First-principles data

- ordered Rb0.5Na1.5Ga2Se3 (space group #12): r²SCAN+rVV10 energy of formation -1.00 eV per atom
- ordered CdTe0.2S0.8 (space group #156): r²SCAN+rVV10 energy of formation -0.70 eV per atom
- Ag3In2 intermetallic (space group #70): AM05 (remark: doubtful: it includes the strain energy of another functional's geometry) energy of formation 0.03 eV per atom
- palladium gold telluride PdAuTe4 (space group #12): r²SCAN+rVV10 energy of formation -0.20 eV per atom
- rubidium iron oxide Rb7Fe2O8 (space group #14): r²SCAN+U energy of formation -1.51 eV per atom
- N2Pu2Te (space group #139): DFT (r2SCAN) energy of formation -1.55 eV per atom
- HfAg2Zn intermetallic (space group #225): DFT (r2SCAN) energy of formation -0.01 eV per atom
- palladium platinum sulfide PdPtS4 (space group #12): r²SCAN+rVV10 energy of formation -0.34 eV per atom
- PbFCl-type bismuth oxide bromide: MS2 energy of formation -1.15 eV per atom [measured: formation enthalpy = -297 kJ/mol, or -1.03 eV/atom]
- simmonsite AlF6LiNa2: DFT (r2SCAN) energy of formation -3.44 eV per atom
- La5ZnGa4 (space group P4/mmm): DFT (r2SCAN) energy of formation -0.56 eV per atom
- BaCa2Ga (space group Cmcm): DFT (r2SCAN) energy of formation -0.29 eV per atom